DFT results

With r2SCAN, we obtain for Li4Tb3BiSe8 (space group R-3m, #166) (remark: 4f levels left out) a ΔE_hull of 4 meV/atom, a mass per unit volume of 5.91 g/cm3 and a formation energy per atom including spin-orbit coupling of -1.651 eV atom⁻¹.
With r2SCAN+rVV10, we obtain for K4TlLa3S8 (space group R-3m) a ΔE_hull of 47 meV/atom, an energy of cohesion of 4.51 eV atom⁻¹, a mass per unit volume of 3.85 g/cm3 and a formation energy per atom including spin-orbit coupling of -1.801 eV atom⁻¹.
Calculations on C32H34N4O10 (space group P-1, #2) with r2SCAN+rVV10 yield a ΔE_hull of 179 meV/atom, an energy of cohesion of 4.98 eV atom⁻¹ and a mass per unit volume of 1.47 g/cm3.
With r2SCAN+U, we obtain for Ac2NpO5 (space group C2/c, #15) a ΔE_hull of 38 meV/atom and a mass per unit volume of 8.99 g/cm3.